Computed values

crystal	symmetry	functional	remark	total spin moment [μB/formula unit]
AgAu2VO4	No. 15	r2SCAN	-	0.00
FeAuNi	I4mm	PBEsol	another spin order may be lower	3.41
LiCuO2	C2/m	r2SCAN+U	-	0.00
Bi2WO6	No. 12	r2SCAN+rVV10	-	0.00
Ca2Cu5Co4AuGe4O24	No. 70	r2SCAN	-	2.0
Sc4V2Sn3C3	C2/c	r2SCAN	-	1.02
Ni4Rh	No. 139	r2SCAN	-	3.96
PrNi2SiGe	No. 63	HSE06	not the ground state	2.14
NaCa2As3	No. 63	r2SCAN+rVV10	-	0.00
NiCuAg3	No. 57	r2SCAN	the magnetic order is undecided	0.7
TiIr2RhAl4	No. 166	HISS	not the ground state	1.64
Sc3FeO6	No. 148	HLE17	not the ground state	5.0
Tl2TeO6	No. 136	PBEsol	-	0.00
K2Mn2(SO4)3	No. 19	r2SCAN+U	-	0.00
Ca2NiN2	I4/mmm	r2SCAN	-	0.00
Ba3Sr6La6Al6Re4O35	No. 12	r2SCAN	-	0.00